DFT-r2SCAN gives CaPtAl2 (Cmcm, no. 63) a worst-axis ρ_0λ of 22.2 ×10⁻¹⁶ Ω m².
DFT-r2SCAN predicts that TaPd4Cu5 (P-1) has a worst-axis ρ_0λ of 21.3 ×10⁻¹⁶ Ω m².
DFT-r2SCAN predicts that Pd5Zn (R32) has a worst-axis ρ_0λ of 10.6 ×10⁻¹⁶ Ω m².
DFT-r2SCAN predicts that CaY2Ag6 (P6/mmm, no. 191) has a worst-axis ρ_0λ of 21.1 ×10⁻¹⁶ Ω m².
DFT-r2SCAN predicts that TiTaP (Pnma, no. 62) has a worst-axis ρ_0λ of 23.2 ×10⁻¹⁶ Ω m².
DFT-r2SCAN predicts that BaSr5Au3 (P2/m, no. 10) has a worst-axis ρ_0λ of 41.4 ×10⁻¹⁶ Ω m².
DFT-r2SCAN predicts that TaRh5Al4 (P4/mmm, no. 123) has a worst-axis ρ_0λ of 19.4 ×10⁻¹⁶ Ω m².
DFT-r2SCAN predicts that ordered IrIn0.5Al0.5 (P4/mmm, no. 123) has a worst-axis ρ_0λ of 15.2 ×10⁻¹⁶ Ω m².
DFT-r2SCAN predicts that La2ScPd4Ga3 (P-4m2, no. 115) has a worst-axis ρ_0λ of 68.3 ×10⁻¹⁶ Ω m².
DFT-r2SCAN predicts that W4FeIr5 (P4/mmm, no. 123) has a worst-axis ρ_0λ of 21.2 ×10⁻¹⁶ Ω m².
DFT-r2SCAN predicts that CaAgSn (P-6m2, no. 187) has a worst-axis ρ_0λ of 46.4 ×10⁻¹⁶ Ω m².
DFT-r2SCAN gives La3Al4Sn2 (P-62m, no. 189) a worst-axis ρ_0λ of 120 ×10⁻¹⁶ Ω m².
DFT-r2SCAN gives Cu5Zn (Cmmm, no. 65) a worst-axis ρ_0λ of 7.54 ×10⁻¹⁶ Ω m².
DFT-r2SCAN gives Ti4CuAu3 (P4mm, no. 99) a worst-axis ρ_0λ of 26.2 ×10⁻¹⁶ Ω m².
DFT-r2SCAN gives VPd6Al (P4/mmm, no. 123) a worst-axis ρ_0λ of 31.1 ×10⁻¹⁶ Ω m².
DFT-r2SCAN predicts that NiIrPt (P4mm) has a worst-axis ρ_0λ of 34.1 ×10⁻¹⁶ Ω m².
DFT-r2SCAN predicts that Ta3WMo4 (P4/mmm, no. 123) has a worst-axis ρ_0λ of 10.8 ×10⁻¹⁶ Ω m².
DFT-r2SCAN predicts that Ni3RuGe2 (Pmc2_1, no. 26) has a worst-axis ρ_0λ of 44.4 ×10⁻¹⁶ Ω m².
DFT-r2SCAN gives LaNiPdSi2 (I-4m2) a worst-axis ρ_0λ of 13.4 ×10⁻¹⁶ Ω m².
DFT-r2SCAN gives FeNi5Pd2 (I4/mmm) a worst-axis ρ_0λ of 13.2 ×10⁻¹⁶ Ω m² and a current spin polarization of 56 %.
DFT-r2SCAN predicts that Zr5In6 (Immm) has a worst-axis ρ_0λ of 45.1 ×10⁻¹⁶ Ω m².
DFT-r2SCAN predicts that HfCu6Zn5 (Cmmm, no. 65) has a worst-axis ρ_0λ of 26.3 ×10⁻¹⁶ Ω m².
DFT-r2SCAN predicts that CeOs2Si2 (I4/mmm, no. 139) has a worst-axis ρ_0λ of 19.0 ×10⁻¹⁶ Ω m² and a current spin polarization of -51 %.
DFT-r2SCAN gives Zr6GaSb2 (P-62m) a worst-axis ρ_0λ of 94.6 ×10⁻¹⁶ Ω m².
DFT-r2SCAN predicts that Ba3LaSn2O9 (P-3m1, no. 164) has a worst-axis ρ_0λ of 94.4 ×10⁻¹⁶ Ω m² and a current spin polarization of -99 %.
DFT-r2SCAN predicts that Pd8PtTe2 (C2/m) has a worst-axis ρ_0λ of 22.3 ×10⁻¹⁶ Ω m².
r²SCAN+rVV10 gives BaAu2InSe4 (I222, no. 23) a worst-axis ρ_0λ of 54.1 ×10⁻¹⁶ Ω m².
r²SCAN+rVV10 gives La2SbS (R-3m, no. 166) a worst-axis ρ_0λ of 24.8 ×10⁻¹⁶ Ω m².
DFT-r2SCAN gives Dy2Mo3Si4 (P2_1/c, no. 14) a worst-axis ρ_0λ of 60.0 ×10⁻¹⁶ Ω m².
DFT-r2SCAN predicts that CeRhGe (Pnma, no. 62) has a worst-axis ρ_0λ of 145 ×10⁻¹⁶ Ω m².
DFT-r2SCAN gives VCu4ZnAl2 (P4/mmm) a worst-axis ρ_0λ of 45.3 ×10⁻¹⁶ Ω m².
DFT-r2SCAN predicts that BaSrGa (C2/m, no. 12) has a worst-axis ρ_0λ of 39.3 ×10⁻¹⁶ Ω m² and a current spin polarization of 4 %.